rhombohedral C$_4$MoNb$_3$ (space group R$\bar{3}$m) | r2SCAN meta-GGA | volume: 11.0 Å³/atom
triclinic CrLiO$_{14}$P$_4$V (space group P1) | r2SCAN+U | effective density of valence states at 300 K: 4.4e+20 per cm³ | distance to the next valence band of its spin: 0.05 eV | distance to the valence top of the other spin: 0.82 eV
monoclinic NaSH (sodium hydrosulfide) (space group P2$_1$/m) | r2SCAN meta-GGA | rms displacement at 298 K (Na, a): 0.172 Å | rms displacement at 298 K (Na, b): 0.181 Å | rms displacement at 298 K (Na, c): 0.173 Å | rms displacement at 298 K (H, a): 0.231 Å | rms displacement at 298 K (H, b): 0.273 Å | rms displacement at 298 K (H, c): 0.270 Å
K3SbSe4 (space group R3c), electrons | HSE06 + SOC | Seebeck coefficient at 600 K (doping 1e+18 per cm³): -543 μV/K | Seebeck coefficient at 600 K (doping 1e+19 per cm³): -347 μV/K | Seebeck coefficient at 600 K (doping 1e+20 per cm³): -170 μV/K | Seebeck coefficient at 600 K (doping 1e+21 per cm³): -66 μV/K
Rh (001) deposited on SnO2-terminated cubic perovskite-structured BaSnO$_3$ (001) | r2SCAN+rVV10 (remark: this method failed a lab check: a work of adhesion's change between two substrates) | work of separation: 2.21 J/m² | work of adhesion (at most twice the metal's surface energy): 2.21 J/m² | contact angle: 106 degrees
tetragonal CaF$_8$Li$_2$Zr (space group I$\bar{4}$) | HSE06 hybrid DFT | calculated least direct gap: 8.59 eV | calculated band gap with spin-orbit coupling: 8.55 eV
cubic PtSSn (space group P2$_1$3) | HSE06 hybrid DFT | net moment: 0.00 μB/atom
tetragonal B$_2$Ir$_5$Mg$_2$Zn (space group P4/mbm), neutral Mg monovacancy (VMg) | r2SCAN meta-GGA | change of the net moment by a vacancy: 0.00 μB
Ba2Mg2As2O (space group C2/m), electrons | r2SCAN + SOC | Seebeck coefficient at 300 K (doping 1e+18 per cm³): -386 μV/K | Seebeck coefficient at 300 K (doping 1e+19 per cm³): -197 μV/K | Seebeck coefficient at 300 K (doping 1e+20 per cm³): -61 μV/K
monoclinic AlGaN$_4$Y$_2$ (space group C2/m) | r2SCAN meta-GGA | density: 5.870 g/cm³ | mean distance to the nearest neighbour: 2.211 Å | lattice constant a: 10.44 Å | lattice constant b: 3.245 Å | lattice constant c: 5.615 Å | β of the conventional cell: 100.5 °
triclinic C$_2$CaO$_6$Sn (space group P$\bar{1}$) | r2SCAN meta-GGA | volume: 13.2 Å³/atom
trigonal MnBr$_2$ (manganese(II) bromide) (space group P$\bar{3}$m1) | r2SCAN+U+rVV10 | field gradient Vzz (Mn): 0.31 ×10²¹ V/m² | field gradient's asymmetry (Mn): 0.00 | quadrupole coupling size (Mn): 2.49 MHz | highest NQR line (Mn): 0.746 MHz | field gradient Vzz (Br): -3.24 ×10²¹ V/m² | field gradient's asymmetry (Br): 0.00
orthorhombic Cu$_2$RhZn$_3$ (space group Cmmm) | r2SCAN meta-GGA | mean Bader charge (Rh): -0.59 e | mean Bader charge (Cu): -0.11 e | mean Bader charge (Zn): 0.27 e
Ti6AlBi2 (space group P-62m) | r2SCAN meta-GGA | volume: 19.2 Å³/atom
orthorhombic MnSiY (space group Pnma) | r2SCAN meta-GGA | calculated band gap: 0.00 eV
monoclinic Cu$_2$Ga$_2$STe$_3$ (space group C2) | r2SCAN meta-GGA | shear modulus: 30 GPa | Young's modulus: 78 GPa
EuNpO3 (space group Pnma) | r2SCAN+U | site moments (Eu): 6.61 μB | site moments (Np): 2.73 μB
tetragonal CoGeMn$_2$ (space group P4/mmm) | HSE06 hybrid DFT (remark: doubtful: it relaxed to a cell whose proportions differ from the given one's by over 8%) | energy of formation: -0.26 eV/atom
monoclinic Rb$_2$Mn(SeO$_4$)$_2$·6H$_2$O (space group P2$_1$/c) | r2SCAN+U | Curie Weiss temperature: 0.15 K
tetragonal Al$_2$CaNi$_2$ (space group P4/nmm) | r2SCAN meta-GGA | resistivity times mean free path along worst axis: 20.6 ×10⁻¹⁶ Ω m²
KPr(SO4)2 (space group P-1), at 600 K | r2SCAN meta-GGA | lattice thermal conductivity (a): 0.90 W/(m K) | lattice thermal conductivity (b): 0.91 W/(m K) | lattice thermal conductivity (c): 0.77 W/(m K)
tetragonal Ga$_2$GeS (space group I$\bar{4}$2d), conduction electrons | r2SCAN + SOC | Seebeck coefficient at 300 K (doping 1e+18 per cm³): -192 μV/K | Seebeck coefficient at 300 K (doping 1e+19 per cm³): -62 μV/K | Seebeck coefficient at 300 K (doping 1e+20 per cm³): -77 μV/K
triclinic C$_{12}$H$_{16}$B$_2$CaO$_6$ (space group P$\bar{1}$) | r2SCAN+rVV10 shifted to the HSE06 gap | refractive index at long wavelengths: 1.71 | electronic permittivity: 2.94 | refractive index at 589 nm: 1.75 | birefringence at long wavelengths: 0.175 | birefringence at 589 nm: 0.196 | Abbe number: 28
tetragonal Ba$_3$In$_4$La (space group P4/mmm) | r2SCAN meta-GGA | resistivity times mean free path along worst axis: 61.3 ×10⁻¹⁶ Ω m²
rhombohedral Br$_6$Rb$_3$Sn (space group R$\bar{3}$) | HSE06 hybrid DFT | calculated band gap: 1.06 eV
Nb2BN (space group Cmcm) | r2SCAN meta-GGA | nearest neighbours (B–B): 1.84 Å | nearest neighbours (Nb–N): 2.18 Å
NiSi (001) on an orthorhombic BiVO$_4$ (010) substrate | r2SCAN+rVV10 (remark: this method failed a lab check: work of separation) | work of separation: 1.64 J/m²
Fe3Ir8 (space group C2/m), (001) surface | r2SCAN meta-GGA | surface energy: 2.60 J/m2
NbC on Ge(111) | r2SCAN meta-GGA | interface energy: 0.88 J/m²
C9H10AgNO2 (space group P21), (011) surface, ending in half a plane of H over H, from the bulk band edges | r2SCAN+rVV10 | surface electron affinity: 1.46 eV
FrBiSe2O8 (space group R-3, #148) | r2SCAN meta-GGA | energy of formation: -1.10 eV/atom
monoclinic Ba$_2$HO$_6$Re (space group Cm) | r2SCAN meta-GGA | electron density of states mass: 1.7 m_e | effective density of conduction states at 300 K: 5.7e+19 per cm³ | distance to the next conduction band: 0.39 eV | hole mass: 4.9 m_e | hole density of states mass: 5.2 m_e | effective density of valence states at 300 K: 2.9e+20 per cm³